When Be3Cd2Se7Zn2 (space group R3m) is calculated with optB86b-vdW, the volume of the unit cell (hexagonal axes, 42 atoms) is 925.2 Å³ and the volume per atom is 22.03 Å³.

When Dy2MnPtO6 (space group P21/c) is calculated with r2SCAN+U, the volume of the unit cell (Z = 2) is 236.4 Å³ and the volume per atom is 11.82 Å³.

We ran r2SCAN+rVV10 on Ag3Bi2SnTe6 (space group C2/m) and found that its volume of the unit cell is 681.8 Å³ and its number of atoms in the cell is 24.

We ran DFT-HSE06 on Ac2S2Te (space group P-3m1) and found that its volume of the unit cell is 166.2 Å³ and its number of atoms in the cell is 5.